DFT results

r²SCAN+rVV10 predicts that monoclinic Al₂InSe₆Sn (No. 15) has a Drude plasma energy ħΩ_p of 1.26 eV, a root-mean-square Fermi velocity of 2.69 ×10⁵ m/s, a ρ·λ of 87.6 ×10⁻¹⁶ Ω m², an ωp,min of 0.75 eV, a ħω_p (max) of 1.83 eV and a ρλ product along the best axis of 43.4 ×10⁻¹⁶ Ω m². DFT-r2SCAN gives orthorhombic Ag₃Y₄Zn (No. 25) a Drude plasma energy ħΩ_p of 2.66 eV, a root-mean-square Fermi velocity of 2.63 ×10⁵ m/s, a ρ·λ of 20.7 ×10⁻¹⁶ Ω m², an ωp,min of 2.30 eV, a ħω_p (max) of 3.16 eV and a ρλ product along the best axis of 16.5 ×10⁻¹⁶ Ω m². DFT-r2SCAN gives tetragonal AlHfSc (No. 107) a Drude plasma energy ħΩ_p of 3.89 eV, a root-mean-square Fermi velocity of 4.14 ×10⁵ m/s, a ρ·λ of 14.1 ×10⁻¹⁶ Ω m², an ωp,min of 2.84 eV, a ħω_p (max) of 4.32 eV and a ρλ product along the best axis of 11.8 ×10⁻¹⁶ Ω m². DFT-r2SCAN gives monoclinic C₃La₂W₂ (No. 14) a Drude plasma energy ħΩ_p of 2.03 eV, a root-mean-square Fermi velocity of 2.57 ×10⁵ m/s, a ρ·λ of 32.6 ×10⁻¹⁶ Ω m², an ωp,min of 1.65 eV, a ħω_p (max) of 2.61 eV and a ρλ product along the best axis of 20.4 ×10⁻¹⁶ Ω m². DFT-r2SCAN predicts that orthorhombic GeY₆Zn₅ (No. 65) has a Drude plasma energy ħΩ_p of 2.66 eV, a root-mean-square Fermi velocity of 2.71 ×10⁵ m/s, a ρ·λ of 21.3 ×10⁻¹⁶ Ω m², an ωp,min of 2.21 eV, a ħω_p (max) of 2.87 eV and a ρλ product along the best axis of 18.3 ×10⁻¹⁶ Ω m². DFT-r2SCAN predicts that monoclinic Cu₂NiPt₈ (No. 12) has a Drude plasma energy ħΩ_p of 3.17 eV, a root-mean-square Fermi velocity of 2.28 ×10⁵ m/s, a ρ·λ of 13.6 ×10⁻¹⁶ Ω m², an ωp,min of 2.90 eV, a ħω_p (max) of 3.36 eV and a ρλ product along the best axis of 11.7 ×10⁻¹⁶ Ω m². DFT-r2SCAN predicts that tetragonal AsCu₄P₂Sr (No. 123) has a Drude plasma energy ħΩ_p of 4.06 eV, a root-mean-square Fermi velocity of 5.76 ×10⁵ m/s, a ρ·λ of 18.5 ×10⁻¹⁶ Ω m², an ωp,min of 3.96 eV, a ħω_p (max) of 4.25 eV and a ρλ product along the best axis of 16.6 ×10⁻¹⁶ Ω m². DFT-r2SCAN gives rhombohedral Au₄CaMgZn₂ (No. 166) a Drude plasma energy ħΩ_p of 6.50 eV, a root-mean-square Fermi velocity of 9.96 ×10⁵ m/s, a ρ·λ of 12.1 ×10⁻¹⁶ Ω m², an ωp,min of 4.79 eV, a ħω_p (max) of 7.20 eV and a ρλ product along the best axis of 10.1 ×10⁻¹⁶ Ω m². r²SCAN+rVV10 gives tetragonal BaBiIn₂ (No. 123) a Drude plasma energy ħΩ_p of 5.25 eV, a root-mean-square Fermi velocity of 8.27 ×10⁵ m/s, a ρ·λ of 15.7 ×10⁻¹⁶ Ω m², an ωp,min of 5.18 eV, a ħω_p (max) of 5.38 eV and a ρλ product along the best axis of 14.8 ×10⁻¹⁶ Ω m². DFT-r2SCAN gives tetragonal Ga₂RhTi₃ (No. 123) a Drude plasma energy ħΩ_p of 3.23 eV, a root-mean-square Fermi velocity of 3.07 ×10⁵ m/s, a ρ·λ of 15.7 ×10⁻¹⁶ Ω m², an ωp,min of 3.21 eV, a ħω_p (max) of 3.25 eV and a ρλ product along the best axis of 15.2 ×10⁻¹⁶ Ω m². r²SCAN+rVV10 predicts that Ta4MoOSe9 (R3m) has a Drude plasma energy ħΩ_p of 1.88 eV, a root-mean-square Fermi velocity of 2.52 ×10⁵ m/s, a ρ·λ of 42.2 ×10⁻¹⁶ Ω m², an ωp,min of 0.07 eV, a ħω_p (max) of 2.31 eV and a ρλ product along the best axis of 28.2 ×10⁻¹⁶ Ω m². DFT-r2SCAN gives tetragonal Ga₇La₂Zn (No. 115) a Drude plasma energy ħΩ_p of 4.27 eV, a root-mean-square Fermi velocity of 7.17 ×10⁵ m/s, a ρ·λ of 20.9 ×10⁻¹⁶ Ω m², an ωp,min of 2.89 eV, a ħω_p (max) of 4.82 eV and a ρλ product along the best axis of 17.2 ×10⁻¹⁶ Ω m².